## Rh$_2$SrB$_2$N (space group I4/mmm, no. 139)
GGA-PBEsol results
unit cell volume: 147.9 Å³
number of formula units Z: 2

## Sn$_4$Pb$_2$Sr$_2$Ba (space group C2/m, no. 12)
r2SCAN+rVV10 results
unit cell volume (Z = 2): 613.3 Å³

## Hf2MoNi (space group P4/mmm)
vdW-DF3-opt1 results
unit cell volume: 66.46 Å³
number of atoms in the cell: 4
volume per atom: 16.61 Å³

## boron monosulfide (BS) (space group R3m, no. 160)
rev-vdW-DF2 results
unit cell volume (hexagonal axes): 164.7 Å³
number of formula units Z: 6

## LiNaH$_2$ (space group R$\bar{3}$m, no. 166)
r²SCAN results
unit cell volume (hexagonal axes): 131.0 Å³
number of formula units Z: 3

## NiZr$_2$P$_2$ (space group P6$_3$/mmc, no. 194)
MACE-MPA-0 (machine-learned potential) results
unit cell volume (10 atoms): 161.5 Å³

## SnSiO4 (space group F-43m)
PBEsol+U results
unit cell volume: 537.3 Å³
number of formula units Z: 4

## Rh$_2$RuScB (space group P4/mmm, no. 123)
r²SCAN results
unit cell volume (5 atoms): 68.45 Å³
volume per atom: 13.69 Å³

## Al$_7$Cu$_8$Ce$_2$Li$_2$ (space group C2/m, no. 12)
GGA-PBE results
unit cell volume: 593.9 Å³
number of formula units Z: 2

## RuCa$_2$SrH$_8$ (space group P$\bar{3}$m1, no. 164)
r²SCAN results
unit cell volume (12 atoms): 146.9 Å³
volume per atom: 12.24 Å³

## Zr$_5$HfN$_4$ (space group C2/m, no. 12)
r²SCAN results
unit cell volume: 289.4 Å³
number of formula units Z: 2
volume per atom: 14.47 Å³

## Nb$_7$C$_2$N$_5$ (space group Immm, no. 71)
r²SCAN results
unit cell volume (Z = 2): 305.3 Å³

## Cd2SnGeP4 (space group I-4)
HSE results
unit cell volume: 383.5 Å³
number of atoms in the cell: 16
volume per atom: 23.97 Å³

## silicon (Si) (space group P4$_3$2$_1$2, no. 96)
r²SCAN results
unit cell volume: 219.9 Å³
number of atoms in the cell: 12

## HfSi5N8 (space group Pm)
GGA-PBE results
unit cell volume (14 atoms): 163.0 Å³
volume per atom: 11.65 Å³

## TiHfZr7 (space group P-6m2)
PET-OMAD-S (machine-learned potential) results
unit cell volume (9 atoms): 192.9 Å³